- L12 Mn3Ge (Pm-3m): r2SCAN meta-GGA frequency of the highest phonon mode 283 cm⁻¹, average phonon wavenumber 184 cm⁻¹, Debye temperature θ_D from the average phonon frequency 353 K, largest frequency gap in the phonon band structure 0 cm⁻¹, zero-point vibrational energy (ZPVE) 34.2 meV per atom
- magnesium tin telluride MgSn3Te4 (P4/mmm): r2SCAN+rVV10 (remark: may be too low, without LO-TO splitting) frequency of the highest phonon mode 213 cm⁻¹
- olivine-type NaEuGeO4: r2SCAN meta-GGA frequency of the highest phonon mode 820 cm⁻¹, maximum ω_LO(Γ) 820 cm⁻¹, average phonon wavenumber 330 cm⁻¹, Debye temperature θ_D from the average phonon frequency 634 K, largest frequency gap in the phonon band structure 120 cm⁻¹, zero-point vibrational energy (ZPVE) 61.4 meV per atom
- Ni3Sn4 intermetallic (C2/m): r2SCAN meta-GGA frequency of the highest phonon mode 244 cm⁻¹, average phonon wavenumber 143 cm⁻¹, Debye temperature θ_D from the average phonon frequency 274 K, largest frequency gap in the phonon band structure 14 cm⁻¹, zero-point vibrational energy (ZPVE) 26.6 meV per atom, specific heat at constant volume at 298 K 0.257 J g⁻¹ K⁻¹
- nickel gold fluoride NiAuF (Pmn21): r2SCAN meta-GGA frequency of the highest phonon mode 447 cm⁻¹, average phonon wavenumber 188 cm⁻¹, Debye temperature θ_D from the average phonon frequency 361 K, largest frequency gap in the phonon band structure 40 cm⁻¹, zero-point vibrational energy (ZPVE) 35.0 meV per atom, specific heat at constant volume at 298 K 0.250 J g⁻¹ K⁻¹
- barium zirconium oxide Ba4ZrO6 (R-3c): r2SCAN meta-GGA frequency of the highest phonon mode 576 cm⁻¹, average phonon wavenumber 228 cm⁻¹, Debye temperature θ_D from the average phonon frequency 438 K, largest frequency gap in the phonon band structure 45 cm⁻¹, zero-point vibrational energy (ZPVE) 42.5 meV per atom, specific heat at constant volume at 298 K 0.328 J g⁻¹ K⁻¹
- ZrNi2Al5 intermetallic (I4/mmm): r2SCAN meta-GGA frequency of the highest phonon mode 413 cm⁻¹, average phonon wavenumber 245 cm⁻¹, Debye temperature θ_D from the average phonon frequency 470 K, largest frequency gap in the phonon band structure 0 cm⁻¹, zero-point vibrational energy (ZPVE) 45.5 meV per atom, specific heat at constant volume at 298 K 0.513 J g⁻¹ K⁻¹
- pseudowollastonite-type SrGeO3 (C2/c): r2SCAN meta-GGA frequency of the highest phonon mode 895 cm⁻¹, average phonon wavenumber 346 cm⁻¹, Debye temperature θ_D from the average phonon frequency 663 K, largest frequency gap in the phonon band structure 208 cm⁻¹, zero-point vibrational energy (ZPVE) 64.3 meV per atom, specific heat at constant volume at 298 K 0.463 J g⁻¹ K⁻¹
- Sr6Os2ON6 (R-3): r2SCAN meta-GGA frequency of the highest phonon mode 842 cm⁻¹
- chromium disilicide (Fddd): r2SCAN meta-GGA (remark: may be too low, without LO-TO splitting) frequency of the highest phonon mode 512 cm⁻¹
- palmierite (potassium lead sulfate): r2SCAN meta-GGA frequency of the highest phonon mode 1170 cm⁻¹, maximum ω_LO(Γ) 1170 cm⁻¹, average phonon wavenumber 425 cm⁻¹, Debye temperature θ_D from the average phonon frequency 816 K, largest frequency gap in the phonon band structure 335 cm⁻¹, zero-point vibrational energy (ZPVE) 79.1 meV per atom
- indium arsenate (Pnma): r2SCAN meta-GGA frequency of the highest phonon mode 939 cm⁻¹, maximum ω_LO(Γ) 939 cm⁻¹, average phonon wavenumber 395 cm⁻¹, Debye temperature θ_D from the average phonon frequency 758 K, largest frequency gap in the phonon band structure 155 cm⁻¹, zero-point vibrational energy (ZPVE) 73.5 meV per atom
- C8H10FeO4 (P-1): r2SCAN+rVV10 frequency of the highest phonon mode 3072 cm⁻¹, average phonon wavenumber 1139 cm⁻¹, Debye temperature θ_D from the average phonon frequency 2184 K, largest frequency gap in the phonon band structure 1403 cm⁻¹, zero-point vibrational energy (ZPVE) 211.8 meV per atom, specific heat at constant volume at 298 K 0.912 J g⁻¹ K⁻¹
- hexagonal BaFeO3: r2SCAN+U (remark: has imaginary modes; may be too low, without LO-TO splitting) frequency of the highest phonon mode 601 cm⁻¹
- CuPS4 (C2/c): r2SCAN+rVV10 frequency of the highest phonon mode 631 cm⁻¹, maximum ω_LO(Γ) 631 cm⁻¹
- pseudo-hollandite RbCr5Se8: r2SCAN meta-GGA (remark: may be too low, without LO-TO splitting) frequency of the highest phonon mode 296 cm⁻¹
- Mn1 O7 P2 V1 (C2): r2SCAN+U frequency of the highest phonon mode 1216 cm⁻¹, maximum ω_LO(Γ) 1206 cm⁻¹, average phonon wavenumber 486 cm⁻¹, Debye temperature θ_D from the average phonon frequency 932 K, largest frequency gap in the phonon band structure 205 cm⁻¹, zero-point vibrational energy (ZPVE) 90.4 meV per atom
- Br1 N1 Zn2 (Pna21): r2SCAN meta-GGA frequency of the highest phonon mode 756 cm⁻¹, maximum ω_LO(Γ) 756 cm⁻¹, average phonon wavenumber 249 cm⁻¹, Debye temperature θ_D from the average phonon frequency 479 K, largest frequency gap in the phonon band structure 218 cm⁻¹, zero-point vibrational energy (ZPVE) 46.4 meV per atom
- chalcopyrite MgSnSb2: r2SCAN+rVV10 frequency of the highest phonon mode 266 cm⁻¹, maximum ω_LO(Γ) 266 cm⁻¹, average phonon wavenumber 143 cm⁻¹, Debye temperature θ_D from the average phonon frequency 274 K, largest frequency gap in the phonon band structure 59 cm⁻¹, zero-point vibrational energy (ZPVE) 26.6 meV per atom
- spodumene (LiAlSi2O6): r2SCAN meta-GGA frequency of the highest phonon mode 1213 cm⁻¹, maximum ω_LO(Γ) 1213 cm⁻¹, average phonon wavenumber 513 cm⁻¹, Debye temperature θ_D from the average phonon frequency 983 K, largest frequency gap in the phonon band structure 54 cm⁻¹, zero-point vibrational energy (ZPVE) 95.3 meV per atom
- Ca1 Co1 O8 P2 Sr1 (P-1): r2SCAN+U frequency of the highest phonon mode 1149 cm⁻¹, maximum ω_LO(Γ) 1149 cm⁻¹, average phonon wavenumber 446 cm⁻¹, Debye temperature θ_D from the average phonon frequency 856 K, largest frequency gap in the phonon band structure 284 cm⁻¹, zero-point vibrational energy (ZPVE) 83.0 meV per atom
- hafnium selenite (R3): r2SCAN+rVV10 frequency of the highest phonon mode 933 cm⁻¹
- Mg1 O6 Sn1 Te1 (P321): r2SCAN meta-GGA frequency of the highest phonon mode 794 cm⁻¹, average phonon wavenumber 407 cm⁻¹, Debye temperature θ_D from the average phonon frequency 782 K, largest frequency gap in the phonon band structure 7 cm⁻¹, zero-point vibrational energy (ZPVE) 75.8 meV per atom, specific heat at constant volume at 298 K 0.439 J g⁻¹ K⁻¹
- Ca6RuO8 (Fm-3m): r2SCAN meta-GGA frequency of the highest phonon mode 586 cm⁻¹, maximum ω_LO(Γ) 585 cm⁻¹, average phonon wavenumber 316 cm⁻¹, Debye temperature θ_D from the average phonon frequency 606 K, largest frequency gap in the phonon band structure 0 cm⁻¹, zero-point vibrational energy (ZPVE) 58.8 meV per atom
- sodium samarium telluride NaSmTe2 (R-3m): r2SCAN+rVV10 frequency of the highest phonon mode 184 cm⁻¹, maximum ω_LO(Γ) 184 cm⁻¹, average phonon wavenumber 104 cm⁻¹, Debye temperature θ_D from the average phonon frequency 200 K, largest frequency gap in the phonon band structure 0 cm⁻¹, zero-point vibrational energy (ZPVE) 19.4 meV per atom
- iron(II) hydrazinium sulfate (P-1): r2SCAN+U+rVV10 frequency of the highest phonon mode 3469 cm⁻¹, maximum ω_LO(Γ) 3469 cm⁻¹, average phonon wavenumber 1054 cm⁻¹, Debye temperature θ_D from the average phonon frequency 2021 K, largest frequency gap in the phonon band structure 1378 cm⁻¹, zero-point vibrational energy (ZPVE) 195.9 meV per atom
- Ge5 N2 Sr6 (Pmmn): r2SCAN meta-GGA frequency of the highest phonon mode 649 cm⁻¹, average phonon wavenumber 168 cm⁻¹, Debye temperature θ_D from the average phonon frequency 323 K, largest frequency gap in the phonon band structure 204 cm⁻¹, zero-point vibrational energy (ZPVE) 31.3 meV per atom, specific heat at constant volume at 298 K 0.329 J g⁻¹ K⁻¹
- B2 TiRu (Pm-3m): r2SCAN meta-GGA frequency of the highest phonon mode 385 cm⁻¹, average phonon wavenumber 219 cm⁻¹, Debye temperature θ_D from the average phonon frequency 420 K, largest frequency gap in the phonon band structure 0 cm⁻¹, zero-point vibrational energy (ZPVE) 40.7 meV per atom, specific heat at constant volume at 298 K 0.304 J g⁻¹ K⁻¹
- Cr3SnN (P-4m2): r2SCAN meta-GGA frequency of the highest phonon mode 597 cm⁻¹, average phonon wavenumber 235 cm⁻¹, Debye temperature θ_D from the average phonon frequency 451 K, largest frequency gap in the phonon band structure 121 cm⁻¹, zero-point vibrational energy (ZPVE) 43.7 meV per atom, specific heat at constant volume at 298 K 0.379 J g⁻¹ K⁻¹
- ordered Ta1.8Nb0.2O5 (I-4): r2SCAN meta-GGA frequency of the highest phonon mode 1059 cm⁻¹, average phonon wavenumber 372 cm⁻¹, Debye temperature θ_D from the average phonon frequency 713 K, zero-point vibrational energy (ZPVE) 69.2 meV per atom, specific heat at constant volume at 298 K 0.310 J g⁻¹ K⁻¹
- calcium manganite (Pnma): r2SCAN+U frequency of the highest phonon mode 771 cm⁻¹, average phonon wavenumber 368 cm⁻¹, Debye temperature θ_D from the average phonon frequency 705 K, largest frequency gap in the phonon band structure 85 cm⁻¹, zero-point vibrational energy (ZPVE) 68.4 meV per atom, specific heat at constant volume at 298 K 0.664 J g⁻¹ K⁻¹; vs experiment: Debye temperature 490 K (calorimetric, from low-temperature T^3 term, 3 to 10 K)
- Cu2 S3 Si1 (Cmc21): r2SCAN meta-GGA frequency of the highest phonon mode 587 cm⁻¹, maximum ω_LO(Γ) 583 cm⁻¹, average phonon wavenumber 243 cm⁻¹, Debye temperature θ_D from the average phonon frequency 466 K, largest frequency gap in the phonon band structure 45 cm⁻¹, zero-point vibrational energy (ZPVE) 45.2 meV per atom